Simulation summary

* La6Ge2AsS3 (C2/m): r2SCAN+rVV10 optical reflectivity R at 450 nm 31 %, optical reflectivity R at 550 nm 28 %, optical reflectivity R at 633 nm 29 %, optical reflectivity R at 650 nm 30 %
* Ba4MgAg3 (Pmm2): r2SCAN optical reflectivity R at 450 nm 46 %, optical reflectivity R at 550 nm 55 %, optical reflectivity R at 633 nm 61 %, optical reflectivity R at 650 nm 62 %
* La3Au2Al4 (C2/m): r2SCAN optical reflectivity R at 450 nm 51 %, optical reflectivity R at 550 nm 55 %, optical reflectivity R at 633 nm 55 %, optical reflectivity R at 650 nm 55 %
* Hf1 Mo1 Ti2 (P4/mmm, No. 123): r2SCAN optical reflectivity R at 450 nm 53 %, optical reflectivity R at 550 nm 54 %, optical reflectivity R at 633 nm 58 %, optical reflectivity R at 650 nm 59 %
* EuMn4Al8 (I4/mmm): r2SCAN optical reflectivity R at 450 nm 51 %, optical reflectivity R at 550 nm 49 %, optical reflectivity R at 633 nm 50 %, optical reflectivity R at 650 nm 51 %
* Ni2PdPt (P4/mmm): r2SCAN optical reflectivity R at 450 nm 65 %, optical reflectivity R at 550 nm 70 %, optical reflectivity R at 633 nm 72 %, optical reflectivity R at 650 nm 72 %
* Mg3GaBi2 (C2/m): r2SCAN+rVV10 optical reflectivity R at 450 nm 66 %, optical reflectivity R at 550 nm 64 %, optical reflectivity R at 633 nm 57 %, optical reflectivity R at 650 nm 56 %
* C2 Ge1 S3 Y6 (C2/m, No. 12): r2SCAN optical reflectivity R at 450 nm 27 %, optical reflectivity R at 550 nm 32 %, optical reflectivity R at 633 nm 33 %, optical reflectivity R at 650 nm 33 %